Co-Al-Ga compound Co6AlGa (P4/mmm), +1.5% biaxial strain parallel to (110); PBEsol+DMFT; coefficient of the T-linear term in the electronic heat capacity: 101.20 mJ/(mol K²)
Nb2Ga (P42/mnm); r²SCAN; hull distance: 13 meV atom⁻¹; energy of cohesion: 5.60 eV per atom; density of states at the Fermi energy: 0.60 per eV per atom; γ_bare: 4.26 mJ/(mol K²); ρ: 8.42 g/cm3
La-In-Ga compound La2In3Ga (Pmm2); r²SCAN; hull distance: 39 meV atom⁻¹; energy of cohesion: 3.65 eV per atom; density of states at the Fermi energy: 0.47 per eV per atom; γ_bare: 6.66 mJ/(mol K²); ρ: 6.77 g/cm3
La-Ni-In compound La2Ni3In5 (Cmc2_1); r²SCAN; hull distance: 43 meV atom⁻¹; energy of cohesion: 3.82 eV per atom; density of states at the Fermi energy: 0.62 per eV per atom; γ_bare: 14.7 mJ/(mol K²); ρ: 8.02 g/cm3
Sc-Zr-Cu compound ScZrCu (Fmmm); r²SCAN; hull distance: 42 meV atom⁻¹; energy of cohesion: 4.68 eV per atom; density of states at the Fermi energy: 0.47 per eV per atom; γ_bare: 3.30 mJ/(mol K²); ρ: 5.78 g/cm3
Zr-Pt-Zn compound Zr6PtZn (I4/mmm); r²SCAN; hull distance: 57 meV atom⁻¹; energy of cohesion: 5.50 eV per atom; density of states at the Fermi energy: 0.71 per eV per atom; γ_bare: 13.28 mJ/(mol K²); ρ: 8.02 g/cm3; formation energy with SOC: -0.335 eV per atom
Ni6In2C (Fm-3m); PBEsol+DMFT; coefficient of the T-linear term in the electronic heat capacity: 19.935 mJ/(mol K²)
TiNb3 (Immm), spin-orbit: if heavy; r²SCAN with the coupling to phonons; r2SCAN electronic specific heat coefficient γ, including any spin-orbit correction: 36.99 mJ/(mol K²) [experiment: Ti0.25Nb0.75 (alloy, Im-3m): Sommerfeld coefficient = 10.22 mJ/(mol K²) (low-temperature specific heat)]
zinc scandium aluminum oxide (Zn3ScAlO6) (R3m); first-order quasi-harmonic phonons in HSE06 (with r²SCAN's k-mesh correction); HSE06 bulk modulus (Reuss average) at 300 K: 166.0 GPa; orientationally averaged CLTE at T = 300 K calculated with HSE06: 5.5 ppm/°C; HSE06-calculated mean Grüneisen constant at 300 K: 1.00; HSE06 isobaric heat capacity at 300 K: 209 J/(mol K); HSE06 thermal pressure coefficient at 300 K: 2.78 MPa/K; mean atomic volume at 300 K from the HSE06 hybrid functional with lattice vibrations included: 11.33 Å3/atom
barium gallium hydride (BaGa2H2) (P-3m1); r²SCAN; hull distance: 0.0 meV atom⁻¹; energy of cohesion: 3.03 eV per atom; density of states at the Fermi energy: 0.04 per eV per atom; γ_bare: 0.45 mJ/(mol K²); ρ: 5.29 g/cm3
V-Cr-Mn compound VCrMn (P4mm); r²SCAN; hull distance: 27 meV atom⁻¹; energy of cohesion: 3.92 eV per atom; density of states at the Fermi energy: 0.46 per eV per atom; γ_bare: 3.27 mJ/(mol K²); ρ: 6.63 g/cm3
yttrium oxide nitrate (YO(NO3)) (Pcca); r²SCAN+rVV10; S_vib(50 K): 6.6 J/(mol K); S_vib(100 K): 27.6 J/(mol K); S_vib(200 K): 71.4 J/(mol K); S_vib(298 K): 106.8 J/(mol K); S_vib(600 K): 186.6 J/(mol K); S_vib(1000 K): 255.0 J/(mol K)
strontium bismuth telluride (Sr2Bi2Te5) (P-3m1); r²SCAN+rVV10; constant-volume heat capacity at 50 K: 133.2 J/(mol K); constant-volume heat capacity at 100 K: 193.5 J/(mol K); constant-volume heat capacity at 200 K: 216.0 J/(mol K); constant-volume heat capacity at 298 K: 220.5 J/(mol K); constant-volume heat capacity at 600 K: 223.2 J/(mol K); constant-volume heat capacity at 1000 K: 224.1 J/(mol K)
Sc2Co12As7 (P-6); r²SCAN; hull distance: 48 meV atom⁻¹; energy of cohesion: 4.40 eV per atom; density of states at the Fermi energy: 0.37 per eV per atom; γ_bare: 18.3 mJ/(mol K²); ρ: 8.14 g/cm3
Mo-Au compound Mo2Au (I4/mmm), at a pressure of 20 GPa; PBEsol+DMFT; coefficient of the T-linear term in the electronic heat capacity: 5.340 mJ/(mol K²)
Hf3Zr5N8 (R-3m); r²SCAN, quasi-harmonic to first order, at constant pressure, with the electrons' part, if any; r2SCAN isobaric heat capacity at 300 K: 325 J/(mol K)
TlSbP2S6 (P2_1); r²SCAN+rVV10; constant-volume heat capacity at 50 K: 77 J/(mol K); constant-volume heat capacity at 100 K: 134 J/(mol K); constant-volume heat capacity at 200 K: 191 J/(mol K); constant-volume heat capacity at 298 K: 216 J/(mol K); constant-volume heat capacity at 600 K: 240 J/(mol K); constant-volume heat capacity at 1000 K: 246 J/(mol K)
Ta-Nb-W compound TaNbW2 (Pmmm), +1.5% biaxial strain parallel to (001); PBEsol+DMFT; coefficient of the T-linear term in the electronic heat capacity: 6.636 mJ/(mol K²)
scandium tin carbide (Sc2SnC) (P6_3/mmc); r²SCAN, quasi-harmonic to first order, at constant pressure, with the electrons' part, if any; r2SCAN isobaric heat capacity at 300 K: 87.6 J/(mol K)
Fe-Ga-Al compound FeGa2Al6 (P-62m); PBEsol+DMFT; coefficient of the T-linear term in the electronic heat capacity: 13.149 mJ/(mol K²)
TaW2MnB4 (Pmm2); r²SCAN; hull distance: 27 meV atom⁻¹; energy of cohesion: 7.01 eV per atom; density of states at the Fermi energy: 0.29 per eV per atom; γ_bare: 5.44 mJ/(mol K²); ρ: 13.17 g/cm3; formation energy with SOC: -0.511 eV per atom
LaCoGeN (P4/nmm); PBEsol+DMFT; coefficient of the T-linear term in the electronic heat capacity: 4.920 mJ/(mol K²)
a-Ni0.5Co0.18Si0.32; r²SCAN (remark: a learned potential made the glass; some cells are partly ordered); S_vib(300 K): 3.27 k_B per atom; zero point energy E_ZP: 43.1 meV atom⁻¹
Ca-Hg-Cd compound Ca4Hg3Cd (R-3m); r²SCAN; hull distance: 1 meV atom⁻¹; energy of cohesion: 1.90 eV per atom; density of states at the Fermi energy: 0.58 per eV per atom; γ_bare: 10.88 mJ/(mol K²); ρ: 6.78 g/cm3; formation energy with SOC: -0.598 eV per atom
NaTlSbBr6 (P312); r²SCAN+rVV10; hull distance: 58 meV atom⁻¹; energy of cohesion: 2.56 eV per atom; density of states at the Fermi energy: 0.50 per eV per atom; γ_bare: 10.53 mJ/(mol K²); ρ: 4.53 g/cm3; formation energy with SOC: -0.858 eV per atom
iron monosilicide (FeSi) (P2_1/c); PBEsol+DMFT; coefficient of the T-linear term in the electronic heat capacity: 9.550 mJ/(mol K²) [experiment: FeSi (cubic, P213): Sommerfeld coefficient = 5.1 mJ/(mol K²) (linear term below 0.1 K, from defect-induced carriers)]
zirconium niobium mercury carbide (ZrNbHgC) (P-3m1); r²SCAN; hull distance: 42 meV atom⁻¹; energy of cohesion: 5.60 eV per atom; density of states at the Fermi energy: 0.36 per eV per atom; γ_bare: 3.44 mJ/(mol K²); ρ: 9.73 g/cm3; formation energy with SOC: -0.583 eV per atom
Y2Ti4Si3N3 (C2/c); r²SCAN; hull distance: 99 meV atom⁻¹; energy of cohesion: 5.92 eV per atom; density of states at the Fermi energy: 0.45 per eV per atom; γ_bare: 12.8 mJ/(mol K²); ρ: 4.95 g/cm3
BiSb3Te6 (R-3m); r²SCAN+rVV10; S_vib(50 K): 105 J/(mol K); S_vib(100 K): 236 J/(mol K); S_vib(200 K): 397 J/(mol K); S_vib(298 K): 494 J/(mol K); S_vib(600 K): 667 J/(mol K); S_vib(1000 K): 794 J/(mol K)
Y-Mg-Ru compound Y4Mg3Ru (P4/mmm); r²SCAN; hull distance: 21 meV atom⁻¹; energy of cohesion: 3.67 eV per atom; density of states at the Fermi energy: 0.72 per eV per atom; γ_bare: 13.60 mJ/(mol K²); ρ: 4.28 g/cm3
a-Mg0.54Ti0.21Fe0.18Ni0.07; r²SCAN (remark: a learned potential made the glass; the alloy has partly unmixed); S_vib(300 K): 3.76 k_B per atom; zero point energy E_ZP: 34.7 meV atom⁻¹
HfNi2B2 (C2/c), double counting: fixed, bands: pbesol, kelvin: 600; PBEsol+DMFT at 600 K with a fixed double counting; proportion of states on the magnetic ions at the poorer edge of the DMFT band gap, defined as 0 if the gap is absent or set by a broad band: 0.00 %; electronic heat capacity coefficient by DMFT: 7.55 mJ/(mol K²)